Cs2SrPuO6 in Fm-3m
functional: DFT-r2SCAN
heat capacity Cv at 50 K: 69 J/(mol K)
heat capacity Cv at 100 K: 131 J/(mol K)
heat capacity Cv at 200 K: 190 J/(mol K)
heat capacity Cv at 298 K: 215 J/(mol K)
heat capacity Cv at 600 K: 239 J/(mol K)
heat capacity Cv at 1000 K: 246 J/(mol K)

SrNiCuSi in P-6m2
functional: DFT-r2SCAN
E above hull: 7 meV/atom
E_coh per atom: 4.16 eV per atom
electronic DOS g(EF): 0.45 per eV per atom
bare Sommerfeld coefficient: 4.28 mJ/(mol K²)
ρ: 5.23 g/cm^3